Simulation summary

crystal & symmetry & case & method & remark & result & experiment \\
\hline
GeSi$_{3}$Ti$_{4}$ & P2$_{1}$/m & - & r²SCAN & - & S$_{vib}$(50 K) 5.6 J/(mol K); S$_{vib}$(100 K) 33.6 J/(mol K); S$_{vib}$(200 K) 109.6 J/(mol K); S$_{vib}$(298 K) 172.8 J/(mol K); S$_{vib}$(600 K) 300.8 J/(mol K); S$_{vib}$(1000 K) 400.8 J/(mol K) & - \\
Fe$_{5}$GaPt$_{6}$ & Immm & - & r²SCAN & - & energy above hull (E$_{hull}$) 8 meV per atom; atomization energy per atom 5.42 eV atom⁻¹; electronic density of states at the Fermi level N(E$_{F}$) 0.46 per eV per atom; bare electronic specific heat coefficient γ 13.1 mJ/(mol K²); calculated density 14.97 g cm⁻³; E$_{form}$ (SOC) -0.377 eV atom⁻¹ & - \\
PdSnS & P213 & - & r²SCAN & - & S$_{vib}$(50 K) 8.7 J/(mol K); S$_{vib}$(100 K) 30.6 J/(mol K); S$_{vib}$(200 K) 69.0 J/(mol K); S$_{vib}$(298 K) 95.7 J/(mol K); S$_{vib}$(600 K) 146.1 J/(mol K); S$_{vib}$(1000 K) 183.9 J/(mol K) & - \\
Ga$_{2}$RhSc$_{3}$ & P4/mmm & - & r²SCAN & - & energy above hull (E$_{hull}$) 27 meV per atom; atomization energy per atom 4.65 eV atom⁻¹; electronic density of states at the Fermi level N(E$_{F}$) 0.45 per eV per atom; bare electronic specific heat coefficient γ 6.36 mJ/(mol K²); calculated density 5.82 g cm⁻³ & - \\
KNaO$_{6}$V$_{2}$ & C2/c & - & r²SCAN & - & S$_{vib}$(50 K) 21 J/(mol K); S$_{vib}$(100 K) 68 J/(mol K); S$_{vib}$(200 K) 157 J/(mol K); S$_{vib}$(298 K) 227 J/(mol K); S$_{vib}$(600 K) 373 J/(mol K); S$_{vib}$(1000 K) 493 J/(mol K) & - \\
NiGaSn & F-43m & - & r²SCAN & - & energy above hull (E$_{hull}$) 44 meV per atom; atomization energy per atom 3.82 eV atom⁻¹; electronic density of states at the Fermi level N(E$_{F}$) 0.31 per eV per atom; bare electronic specific heat coefficient γ 2.22 mJ/(mol K²); calculated density 7.95 g cm⁻³; E$_{form}$ (SOC) -0.238 eV atom⁻¹ & - \\
CeY2S3 & Immm & - & r²SCAN & - & energy above hull (E$_{hull}$) 14 meV per atom; atomization energy per atom 5.80 eV atom⁻¹; electronic density of states at the Fermi level N(E$_{F}$) 0.61 per eV per atom; bare electronic specific heat coefficient γ 8.64 mJ/(mol K²); calculated density 5.18 g cm⁻³ & - \\
La$_{4}$N$_{5}$Th & I4/m & - & r²SCAN, harmonic & - & upper edge divided by lower edge of the lowest-frequency gap in the r2SCAN phonon spectrum (set to 1 without a gap) 1; zero-point energy (ZPE) calculated with r2SCAN 37.9 meV per atom; S$_{vib}$(298 K, r2SCAN) 300 J/(mol K) & - \\
Cd2SiGeP4 & I-4 & - & r²SCAN & - & orientation-averaged linear thermal expansion coefficient α$_{L}$(300 K) 4.972 ppm/°C; Grüneisen constant γ at 300 K 0.709; C$_{p}$ at 300 K 174.48 J/(mol K); entropy at 298.15 K 224.88 J/(mol K) & - \\
Bi$_{2}$S$_{3}$ & R$\bar{3}$m & temperature: 300 & self-consistent phonons (a learned potential corrected by r²SCAN+D4, on DFT's structure as the potential relaxed it when warm) & - & vibrational entropy at 300 K by SCPH in a potential corrected to r2SCAN 192.0 J/(mol K); temperature above which the structure is dynamically stable by SCPH with a machine-learning potential corrected to r2SCAN 0.0 K; degree of anharmonicity σ at 300 K from SCPH with a machine-learned potential corrected to r2SCAN, neglecting zero-point vibrations 0.27 & Bi2S3 (orthorhombic, Pnma): standard entropy = 200 J/(mol K) \\
Ba$_{3}$MgSr$_{6}$ & P2$_{1}$/m & - & r²SCAN & - & energy above hull (E$_{hull}$) 34 meV per atom; atomization energy per atom 1.85 eV atom⁻¹; electronic density of states at the Fermi level N(E$_{F}$) 0.71 per eV per atom; bare electronic specific heat coefficient γ 16.6 mJ/(mol K²); calculated density 2.80 g cm⁻³ & - \\
AlCo$_{2}$Nd$_{2}$ & Immm & - & PBEsol+DMFT & - & electronic specific heat coefficient 10.885 mJ/(mol K²) & - \\
Ti4C2PSe & P-6m2 & - & PBEsol+DMFT & - & electronic specific heat coefficient 8.520 mJ/(mol K²) & - \\
MnRu$_{3}$V$_{4}$ & P4/mmm & - & r²SCAN & - & energy above hull (E$_{hull}$) 53 meV per atom; atomization energy per atom 5.39 eV atom⁻¹; electronic density of states at the Fermi level N(E$_{F}$) 0.88 per eV per atom; bare electronic specific heat coefficient γ 16.48 mJ/(mol K²); calculated density 8.75 g cm⁻³ & - \\
a-S$_{50}$Te$_{33}$Ge$_{17}$ & - & - & r²SCAN+rVV10 & a learned potential made the glass & phonon entropy S$_{ph}$ (T = 300 K) 4.56 k_B per atom; zero-point vibrational energy (ZPVE) 33.6 meV per atom & - \\
Y2VAsO8 & I-4m2 & - & PET-OMAD-S (machine-learned potential) & - & orientation-averaged linear thermal expansion coefficient α$_{L}$(300 K) 4.068 ppm/°C; Grüneisen constant γ at 300 K 0.677; C$_{p}$ at 300 K 224.2 J/(mol K); entropy at 298.15 K 231.4 J/(mol K) & - \\
Sm4Co3Ga16 & P4/mmm & - & r²SCAN & - & energy above hull (E$_{hull}$) 0.0 meV per atom; electronic density of states at the Fermi level N(E$_{F}$) 0.17 per eV per atom; bare electronic specific heat coefficient γ 9.0 mJ/(mol K²); calculated density 7.78 g cm⁻³ & - \\
Ag$_{4}$PdPt$_{4}$ & I4/mmm & - & r²SCAN & - & energy above hull (E$_{hull}$) 85 meV per atom; atomization energy per atom 4.25 eV atom⁻¹; electronic density of states at the Fermi level N(E$_{F}$) 0.57 per eV per atom; bare electronic specific heat coefficient γ 12.06 mJ/(mol K²); calculated density 15.17 g cm⁻³; E$_{form}$ (SOC) 0.016 eV atom⁻¹ & - \\
BeFeO$_{4}$Si & R3 & - & r²SCAN+U, quasi-harmonic to first order, at constant pressure, with the electrons' part, if any & - & constant-pressure heat capacity C$_{p}$ at 300 K calculated with r2SCAN+U 111.3 J/(mol K) & - \\
Mo$_{2}$Ta$_{3}$W$_{4}$ & P$\bar{3}$m1 & - & PBEsol+DMFT & - & electronic specific heat coefficient 10.035 mJ/(mol K²) & - \\
GaGe$_{3}$La$_{4}$ & Pmm2 & - & r²SCAN & - & energy above hull (E$_{hull}$) 40 meV per atom; atomization energy per atom 4.67 eV atom⁻¹; electronic density of states at the Fermi level N(E$_{F}$) 0.46 per eV per atom; bare electronic specific heat coefficient γ 8.72 mJ/(mol K²); calculated density 6.41 g cm⁻³ & - \\
B$_{4}$Ni$_{2}$Ta & Immm & - & PBEsol+DMFT & - & electronic specific heat coefficient 6.846 mJ/(mol K²) & - \\
CuAu-ordered CuInS2 & P-4m2 & - & PET-OMAD-S (machine-learned potential) & - & minimum optical phonon frequency ω$_{min}$ at the Γ point (imaginary modes negative) 59.94 cm⁻¹; orientation-averaged linear thermal expansion coefficient α$_{L}$(300 K) 6.653 ppm/°C; Grüneisen constant γ at 300 K 0.793; C$_{p}$ at 300 K 92.12 J/(mol K); entropy at 298.15 K 136.04 J/(mol K) & - \\
AlB$_{2}$Ir$_{5}$La$_{2}$ & P4/mbm & - & r²SCAN & - & energy above hull (E$_{hull}$) 236 meV per atom; atomization energy per atom 6.58 eV atom⁻¹; electronic density of states at the Fermi level N(E$_{F}$) 0.25 per eV per atom; bare electronic specific heat coefficient γ 5.9 mJ/(mol K²); calculated density 13.9 g cm⁻³; E$_{form}$ (SOC) -0.604 eV atom⁻¹ & - \\